At the DFT-HSE06 level, alpha-NbO2 [I41/a] shows a unit-cell volume of 1116 Å³ and a number of atoms in the cell of 96.

At the DFT-PBEsol level, In5SbAs4 [I4/mmm] shows a volume of the unit cell of 472.4 Å³ and a number of atoms in the cell of 20.

According to rVV10, PbHfCl₆ [No. 51] has a unit cell volume of 442.8 Å³, a number of formula units Z of 2 and a volume per atom of 27.68 Å³.

At the r²SCAN+rVV10 level, Mg₁₉BeSe₁₉S [No. 160] shows a volume of the conventional unit cell (hexagonal axes, 120 atoms) of 2404 Å³.

According to DFT-r2SCAN, TlGeSe₃ [No. 14] has a volume of the conventional unit cell (Z = 4) of 616.6 Å³ and a volume per atom of 30.83 Å³.

According to SevenNet-0+D3(BJ) (machine-learned potential), LiAlBr₄ [No. 65] has a volume of the unit cell of 297.1 Å³ and a number of formula units Z of 2.

According to DFT-PBEsol, CoPd4In5 [P4/mmm] has a volume of the unit cell (10 atoms) of 166.3 Å³ and a volume per atom of 16.63 Å³.

According to PET-OMat-S (machine-learned potential), double perovskite Cs₂AgInBr₆ [No. 225] has a unit cell volume of 1410 Å³ and a number of formula units Z of 4.

According to r²SCAN+rVV10, NaLi₂SF [No. 140] has a unit cell volume (Z = 4) of 268.0 Å³ and a volume per atom of 13.40 Å³.

According to r²SCAN+rVV10, K₂CuTiO₄ [No. 118] has a unit cell volume (16 atoms) of 258.6 Å³.

At the r²SCAN+rVV10 level, SnS [No. 11] shows a conventional cell volume of 96.88 Å³, a number of atoms in the cell of 4 and a volume per atom of 24.22 Å³.

At the SevenNet-0 (machine-learned potential) level, Pt₃Se₈ [No. 148] shows a conventional cell volume (hexagonal axes) of 695.9 Å³ and a number of atoms in the cell of 33.

At the DFT-PBEsol level, SrMgO2 [I41/amd] shows a unit cell volume (Z = 4) of 215.2 Å³.

At the PBE+D4 level, Ga₃PNSb [No. 44] shows a unit cell volume (12 atoms) of 232.8 Å³ and a volume per atom of 19.40 Å³.

At the r²SCAN+D3 level, Y-123 (Ba₂YCu₃O₇) shows a conventional cell volume of 169.8 Å³, a number of atoms in the cell of 13 and a volume per atom of 13.06 Å³.

According to HISS, NiSnO₂ [No. 194] (remark: not the ground state) has a conventional cell volume (Z = 2) of 100.2 Å³.

At the MACE-MPA-0 (machine-learned potential) level, SrAl₂PbO₆ [No. 123] shows a cell volume V (Z = 1) of 113.4 Å³.

According to r²SCAN+D3, lonsdaleite (C) [No. 194] has a unit cell volume (4 atoms) of 22.48 Å³.

According to DFT-r2SCAN, Zr₂WMn₃ [No. 166] has a cell volume (hexagonal axes, Z = 3) of 288.9 Å³.

According to PET-OMAD-S (machine-learned potential), SiO₂ [No. 5] has a cell volume (Z = 8) of 414.3 Å³ and a volume per atom of 17.26 Å³.

According to r²SCAN+SOC, LaIr₄Ge₆ [No. 121] has a volume of the conventional unit cell of 400.0 Å³ and a number of atoms in the cell of 22.

At the DFT-r2SCAN level, RhZn [No. 221] shows a unit cell volume (Z = 1) of 26.60 Å³.

According to Stillinger-Weber (force field), HgZn4SeTe4 [R3m] has a volume of the unit cell (hexagonal axes) of 843.0 Å³ and a number of atoms in the cell of 30.

At the rVV10 level, HfMo₃S₆Te₂ [No. 156] shows a unit cell volume (Z = 1) of 255.2 Å³.